Calculated properties

Crystal, Space group, Functional, Remark, Result
Ti6Sn2N, P-3m1, r2SCAN, -, principal EFG component Vzz at the N site -0.30 ×10²¹ V/m²; quadrupole asymmetry parameter for nitrogen 0.00; abs(CQ) for N 0.147 MHz; position of the highest-frequency peak in the nitrogen NQR spectrum 0.111 MHz
Ba8IrAu2Zn, P2/m, r2SCAN, -, E_form -0.4 eV/atom
cubic SrFeO3, -, r2SCAN+U, -, Fe–O nearest-neighbor distance 1.92 Å; Sr–O nearest-neighbor distance 2.72 Å
MgAgGa, Pmma, r2SCAN, -, E_form -0.1 eV/atom
CaZrP2, R-3m, r2SCAN, -, E_form -1.5 eV/atom
Y(SeO3)2, P21/c, r2SCAN, "may be too low, without LO-TO splitting", phonon cut-off frequency ν_max 845 1/cm
amorphous O0.5714In0.1429Ga0.1429Zn0.1429, -, r2SCAN+rVV10, a learned potential made the glass, high-frequency dielectric constant ε∞ 4.16; ε_static 13.8
"Al(110) [Fm-3m] contact to AgCu2PS4(110) [Pmn21], fit 4", -, r2SCAN+rVV10 with HSE06 band edges, this method failed a lab check: a barrier's change between two metals on one substrate, Schottky barrier Φn 1.20 eV; Schottky barrier Φp 1.29 eV